Computed values

PET-OMAD-S (machine-learned potential) run on monoclinic Sn2Ge2PAs3 (C2) finished: cell volume V = 389.9 Å³, number of formula units Z = 2
r2SCAN meta-GGA run on LiGeBS4 (I-4) finished: unit cell volume (Z = 2) = 267.4 Å³, volume per atom = 19.10 Å³